DFT results

| Crystal | Symmetry | Method | Theoretical density [g/cm³] | Cohesive energy per atom [eV/atom] | DOS at E$_F$ [per eV per atom] |
|---|---|---|---|---|---|
| Co7Al | Fm-3m | r2SCAN meta-GGA | 8.23 | 4.63 | 0.71 |